First-principles data

Ni1 Pt1 Ta5 Ti1 (Pmm2, #25) / vdW-DF3-opt1 / volume of the unit cell (Z = 1): 130.3 Å³
Nb5Ga3 (I4/mcm) / GGA-PBEsol / unit cell volume (32 atoms): 526.4 Å³